At the DFT-r2SCAN level, Ca₇WO₇ [No. 129] shows a unit cell volume of 419.1 Å³ and a number of atoms in the cell of 30. At the DFT-r2SCAN level, La₂CuInSe₅ [No. 62] shows a unit cell volume (36 atoms) of 883.4 Å³. According to EAM (force field), WPt₅ [No. 155] has a unit cell volume (hexagonal axes) of 282.1 Å³, a number of atoms in the cell of 18 and a volume per atom of 15.67 Å³. According to MACE-MPA-0 (machine-learned potential), GeZr₂TiO₈ [No. 115] has a unit cell volume (12 atoms) of 133.3 Å³. According to r2SCAN+U, Cr2TiO8 [C2/m] has a unit cell volume (22 atoms) of 308.2 Å³ and a volume per atom of 14.01 Å³. At the DFT-PBE level, AgAuSn₂ [No. 164] shows a unit cell volume (Z = 1) of 95.65 Å³ and a volume per atom of 23.91 Å³. At the PET-OMat-S+D3(BJ) (machine-learned potential) level, HfSSe [No. 11] shows a unit cell volume (12 atoms) of 276.8 Å³. At the r2SCAN+U+rVV10 level, RbNa₂VCl₆ [No. 146] shows a unit cell volume (hexagonal axes, Z = 3) of 781.8 Å³. According to EAM (force field), hcp palladium has a unit cell volume (2 atoms) of 29.65 Å³. According to DFT-r2SCAN, hexavanadium tridecaoxide [No. 12] has a unit cell volume (Z = 2) of 431.7 Å³. According to DFT-r2SCAN, zinc-blende tin carbide has a unit cell volume of 128.9 Å³ and a number of formula units Z of 4. At the DFT-r2SCAN level, ThB₂C₂ [No. 127] shows a unit cell volume of 111.4 Å³ and a number of formula units Z of 2. According to DFT-PBE, CrFe₄Sb₁₀ [No. 10] has a unit cell volume (30 atoms) of 629.7 Å³ and a volume per atom of 20.99 Å³. According to DFT-r2SCAN, K₃IrO₅ [No. 12] has a unit cell volume of 615.6 Å³ and a number of formula units Z of 4. According to MACE-MPA-0 (machine-learned potential), cubic BaVO₃ has a unit cell volume of 64.39 Å³, a number of atoms in the cell of 5 and a volume per atom of 12.88 Å³. At the DFT-r2SCAN level, Ti₃FePdNi₃ [No. 99] (remark: doubtful) shows a unit cell volume (8 atoms) of 106.7 Å³.